Q: What does r2SCAN+U give for ZnMn$_{2}$F$_{6}$ in P4$_{2}$/mnm, tetragonal?
A: The net magnetic moment μ is 0.00 μB/atom.

Q: What does r2SCAN meta-GGA give for NbFe$_{2}$Ni$_{8}$ in C2/m, monoclinic?
A: The net magnetic moment μ is 0.86 μB/atom.

Task: estimate the r2SCAN+rVV10 result for Nb2MoSiTe6 in Pnma.
Answer: net magnetic moment μ 0.00 μB/atom

Q: What does r2SCANh give for Ruddlesden–Popper Sr$_{4}$Ti$_{3}$O$_{10}$?
A: The net magnetic moment μ is 0.00 μB/atom.

Q: What does r2SCAN+U give for Pb$_{2}$MgNpO$_{6}$ in C2/m, monoclinic?
A: The net magnetic moment μ is 0.00 μB/atom.

Q: What does HSE06 hybrid DFT give for Rb$_{2}$InAlF$_{6}$ in Fm$\bar{3}$m, cubic?
A: The net magnetic moment μ is 0.00 μB/atom.

Q: What does r2SCAN meta-GGA give for Na2CuF4 in P21/c?
A: The net magnetic moment μ is 0.14 μB/atom.

Task: estimate the optB86b-vdW result for BiO(NO$_{3}$) in Ibca, orthorhombic.
Answer: net magnetic moment μ 0.00 μB/atom

Q: What does r2SCAN meta-GGA give for FeCo6 in R-3?
A: The net magnetic moment μ is 2.05 μB/atom.

Task: estimate the r2SCAN meta-GGA result for Ti$_{4}$CoBi$_{2}$ in I4/mcm, tetragonal.
Answer: net magnetic moment μ 0.00 μB/atom

Task: estimate the r2SCAN+U result for K4Ce3VO8 in R-3m.
Answer: net magnetic moment μ 0.31 μB/atom

Task: estimate the r2SCAN meta-GGA result for HfMnAu4 in C2/m.
Answer: net magnetic moment μ 0.74 μB/atom

Task: estimate the r2SCAN meta-GGA result for Ga$_{2}$V$_{3}$O$_{8}$ in Cmce, orthorhombic.
Answer: net magnetic moment μ 0.00 μB/atom

Task: estimate the r2SCAN meta-GGA result for CaMgZn in Amm2, orthorhombic.
Answer: net magnetic moment μ 0.00 μB/atom

Task: estimate the r2SCAN+rVV10 result for C$_{22}$H$_{40}$N$_{6}$NiO$_{2}$ in P$\bar{1}$, triclinic.
Answer: net magnetic moment μ 0.03 μB/atom

Q: What does HSE06 hybrid DFT give for Fe$_{2}$Si in P$\bar{3}$m1, trigonal (remark: doubtful: the cells may be in different spin or electronic states, so their differences needn't come from the stated change)?
A: The net magnetic moment μ is 1.64 μB/atom.

Task: estimate the DFT (PBEsol) result for Ag$_{3}$Hg$_{2}$In in P2/c, monoclinic.
Answer: net magnetic moment μ 0.00 μB/atom

Q: What does r2SCAN meta-GGA give for YMg$_{2}$Ni$_{9}$ in R$\bar{3}$m, rhombohedral?
A: The net magnetic moment μ is 0.27 μB/atom.

Q: What does PBEsol+U give for MgZnV2O6 in Amm2 (spins parallel)?
A: The net magnetic moment μ is 0.20 μB/atom.

Task: estimate the r2SCAN meta-GGA result for MgFePt$_{6}$ in P4/mmm, tetragonal.
Answer: net magnetic moment μ 0.59 μB/atom

Q: What does r2SCAN meta-GGA give for barium manganese tungsten oxide (Ba2MnWO6) in I4/mmm (remark: not the ground state)?
A: The net magnetic moment μ is 0.50 μB/atom.

Task: estimate the r2SCAN meta-GGA result for Zr4FePd in P4/mcc.
Answer: net magnetic moment μ 0.00 μB/atom

Q: What does r2SCAN+rVV10 give for Ti$_{2}$Te$_{3}$ in R$\bar{3}$c, rhombohedral?
A: The net magnetic moment μ is 0.40 μB/atom.

Q: What does mTASK give for MoMn2O6 in P-31m?
A: The net magnetic moment μ is 0.89 μB/atom.